According to r2SCAN meta-GGA, Li4P2O8·4H2O (No. 14) has an E_above_hull of 62 meV per atom, a cohesive energy of the solid of 4.23 eV per atom and a density of 1.98 g/cm3.
According to r2SCAN+rVV10, Fr2S3 (No. 36) has an E_above_hull of 0.0 meV per atom, a density of 5.13 g/cm3 and a formation enthalpy with spin-orbit coupling of -0.963 eV per atom.
At the r2SCAN+rVV10 level, C18H26N2O10P2 (No. 2) shows an E_above_hull of 146 meV per atom, a cohesive energy of the solid of 4.77 eV per atom and a density of 1.60 g/cm3.
According to r2SCAN meta-GGA, Li5CoN2Br (No. 123) has an E_above_hull of 6 meV per atom, a cohesive energy of the solid of 3.32 eV per atom and a density of 2.64 g/cm3.
According to r2SCAN+U, FePtInO6 (No. 102) has an E_above_hull of 189 meV per atom, a density of 7.44 g/cm3 and a formation enthalpy with spin-orbit coupling of -1.149 eV per atom.
At the r2SCAN meta-GGA level, Sr3Ga3Ge2SbO14 (No. 150) shows an E_above_hull of 0.0 meV per atom, a cohesive energy of the solid of 5.16 eV per atom, a density of 5.13 g/cm3 and a formation enthalpy with spin-orbit coupling of -2.379 eV per atom.
At the r2SCAN+rVV10 level, C13H21BrN2O (No. 2) shows an E_above_hull of 110 meV per atom, a cohesive energy of the solid of 4.50 eV per atom and a density of 1.49 g/cm3.
At the r2SCAN+U level, cupric selenite (No. 2) shows an E_above_hull of 0.0 meV per atom and a density of 4.67 g/cm3.
At the r2SCAN+rVV10 level, GaUI4 (No. 12) shows an E_above_hull of 82 meV per atom, a cohesive energy of the solid of 3.35 eV per atom, a density of 5.36 g/cm3 and a formation enthalpy with spin-orbit coupling of -0.837 eV per atom.
At the r2SCAN meta-GGA level, CsRbSeO3 (No. 164) shows an E_above_hull of 0.0 meV per atom, a cohesive energy of the solid of 3.68 eV per atom and a density of 4.21 g/cm3.
According to r2SCAN+rVV10, K3GdAs2S8 (No. 15) has an E_above_hull of 0.0 meV per atom, a cohesive energy of the solid of 3.78 eV per atom and a density of 3.01 g/cm3.
According to r2SCAN+rVV10, ZnRe2O8 (P-3m1) has an E_above_hull of 0.0 meV per atom, a cohesive energy of the solid of 5.42 eV per atom, a density of 5.54 g/cm3 and a formation enthalpy with spin-orbit coupling of -1.727 eV per atom. In the lab, ZnRe2O8 (phase not stated) shows a density of 5.46 g/cm³.
At the r2SCAN+rVV10 level, C40H26K2O8 (C2/c) shows an E_above_hull of 146 meV per atom, a cohesive energy of the solid of 5.47 eV per atom and a density of 1.68 g/cm3.
At the r2SCAN meta-GGA level, PrCdSbO (No. 129) (remark: 4f levels left out) shows an E_above_hull of 0.0 meV per atom, a density of 7.10 g/cm3 and a formation enthalpy with spin-orbit coupling of -1.794 eV per atom.
According to r2SCAN+rVV10, Na(NH3)2NH2 (No. 20) has an E_above_hull of 1 meV per atom, a cohesive energy of the solid of 3.24 eV per atom and a density of 1.30 g/cm3.
At the r2SCAN meta-GGA level, KAuAt4O12 (C2) shows an E_above_hull of 0.0 meV per atom, a density of 7.79 g/cm3 and a formation enthalpy with spin-orbit coupling of -0.392 eV per atom.
At the r2SCAN meta-GGA level, Ba2IrO5 (No. 62) shows an E_above_hull of 0.0 meV per atom, a cohesive energy of the solid of 5.24 eV per atom, a density of 7.53 g/cm3 and a formation enthalpy with spin-orbit coupling of -2.076 eV per atom.
At the r2SCAN meta-GGA level, Na4PuO4(OH)3·2H2O (No. 2) shows an E_above_hull of 0.0 meV per atom, a cohesive energy of the solid of 3.99 eV per atom, a density of 3.54 g/cm3 and a formation enthalpy with spin-orbit coupling of -1.659 eV per atom.
At the r2SCAN+rVV10 level, C4H8Br2N4 (No. 14) shows an E_above_hull of 334 meV per atom, a cohesive energy of the solid of 4.05 eV per atom and a density of 2.20 g/cm3.
At the r2SCAN meta-GGA level, Fr3NpF7 (No. 8) shows an E_above_hull of 0.0 meV per atom, a density of 6.10 g/cm3 and a formation enthalpy with spin-orbit coupling of -3.448 eV per atom.
At the r2SCAN+rVV10 level, cesium hexachloroselenate(IV) (No. 225) shows an E_above_hull of 0.0 meV per atom, a cohesive energy of the solid of 2.80 eV per atom and a density of 3.48 g/cm3.
At the r2SCAN meta-GGA level, MnAl2SeS3 (P1) shows an E_above_hull of 4 meV per atom, a cohesive energy of the solid of 4.29 eV per atom and a density of 2.98 g/cm3.
According to r2SCAN+rVV10, CsPrHgSe3 (No. 63) (remark: 4f levels left out) has an E_above_hull of 0.0 meV per atom, a density of 6.06 g/cm3 and a formation enthalpy with spin-orbit coupling of -1.458 eV per atom. Experiment gives it a density of 6.153 g/cm³ (orthorhombic, 153 K, calculated from X-ray cell).
At the r2SCAN+U level, CaLaMo2O8 (I-4) shows an E_above_hull of 30 meV per atom and a density of 5.06 g/cm3.
At the r2SCAN+rVV10 level, Tl3SbBr6 (No. 84) shows an E_above_hull of 1 meV per atom, a cohesive energy of the solid of 2.73 eV per atom, a density of 6.24 g/cm3 and a formation enthalpy with spin-orbit coupling of -0.797 eV per atom.
At the r2SCAN+U level, Fr2Np2O7 (No. 12) shows an E_above_hull of 0.0 meV per atom and a density of 7.75 g/cm3.
At the r2SCAN meta-GGA level, Ca2Ag2IrO6 (No. 12) shows an E_above_hull of 70 meV per atom, a cohesive energy of the solid of 4.60 eV per atom, a density of 5.45 g/cm3 and a formation enthalpy with spin-orbit coupling of -1.509 eV per atom.
At the r2SCAN+rVV10 level, C16H14N3O4Re (P21) shows an E_above_hull of 240 meV per atom, a cohesive energy of the solid of 5.19 eV per atom, a density of 2.05 g/cm3 and a formation enthalpy with spin-orbit coupling of -0.192 eV per atom.
At the r2SCAN meta-GGA level, sodium hexafluoroplatinate(IV) (No. 150) shows an E_above_hull of 0.0 meV per atom, a cohesive energy of the solid of 3.76 eV per atom, a density of 4.62 g/cm3 and a formation enthalpy with spin-orbit coupling of -2.322 eV per atom.
At the r2SCAN meta-GGA level, CaLaON (No. 123) shows an E_above_hull of 71 meV per atom, a cohesive energy of the solid of 5.72 eV per atom and a density of 5.22 g/cm3.
At the r2SCAN meta-GGA level, Ba4Hf3O10 (No. 139) shows an E_above_hull of 0.0 meV per atom, a cohesive energy of the solid of 6.83 eV per atom, a density of 7.86 g/cm3 and a formation enthalpy with spin-orbit coupling of -3.558 eV per atom.
According to r2SCAN meta-GGA, Ca4Mg4O(PO4)4F3 (C2) has an E_above_hull of 38 meV per atom, a cohesive energy of the solid of 5.59 eV per atom and a density of 3.21 g/cm3.